First-principles data

- Cr2FeIr8 (C2/m): r2SCAN meta-GGA plasma frequency 3.01 eV, rms Fermi velocity 2.47 ×10⁵ m/s, resistivity times mean free path 14.5 ×10⁻¹⁶ Ω m², lowest plasma frequency 2.60 eV, highest plasma frequency 3.40 eV, resistivity times mean free path along best axis 11.3 ×10⁻¹⁶ Ω m²
- In5AgO8 (F-43m): r2SCAN meta-GGA interband ε2 (0.5 eV) 5.4, interband ε2 (0.75 eV) 1.7, interband ε2 (1 eV) 0.95, interband ε2 (1.25 eV) 0.65, interband ε2 (1.5 eV) 0.50, interband ε2 (2 eV) 0.32